Simulation summary

r2SCAN+SOC run on Ca2PtO4 in Cmmm finished: intrinsic thermopower at 900 K with a scattering rate proportional to the density of states = 274 μV/K
HSE06+SOC run on Ba2TeSe2 in I4/mmm finished: intrinsic thermopower at 900 K with a scattering rate proportional to the density of states = -599 μV/K